Computed values

PET-OMat-S (machine-learned potential) run on Al₂GaBP₄ [R3m, #160] finished: volume of the unit cell (hexagonal axes, Z = 3) = 445.2 Å³
TM run on In₂AuPd [P-3m1, #164] finished: volume of the conventional unit cell (4 atoms) = 83.49 Å³
PET-OMAD-S (machine-learned potential) run on PtPdTe₂ [R3m, #160] finished: cell volume (hexagonal axes, 12 atoms) = 266.1 Å³
r2SCAN meta-GGA run on Pd₂ErSi [Pnma, #62] finished: cell volume V (16 atoms) = 274.4 Å³